First-principles data

## Pd5PtIn2 (space group Pbam)
r²SCAN results
volume of the unit cell (Z = 2): 256.3 Å³
volume per atom: 16.02 Å³